r²SCAN with the gap of G₀W₀@r²SCAN, with independent particles run on ZnGa2GeN4 (No. 121), gap: G0W0, wavelength: 532, height: 106 finished: max. principal RI (λ = 532 nm) = 2.31